Simulation summary

We ran r2SCAN + spin-orbit coupling on ZnIn2Te4 (space group P-42m) and found that its SO split-off energy is 0.79 eV, its spin splitting ΔE_VB is 0.00 meV, its valence-band linear Rashba/Dresselhaus spin-splitting coefficient is 0.14 eV Å, its conduction-band spin splitting is 34 meV and its linear spin-splitting coefficient of the conduction band is 0.81 eV Å. When AlGaZnTe4 (space group I-4, no. 82) is calculated with r2SCAN + spin-orbit coupling, the SO split-off energy is 0.83 eV, the spin splitting ΔE_VB is 0.00 meV, the valence-band linear Rashba/Dresselhaus spin-splitting coefficient is 0.05 eV Å, the conduction-band spin splitting is 0.00 meV and the linear spin-splitting coefficient of the conduction band is 0.12 eV Å.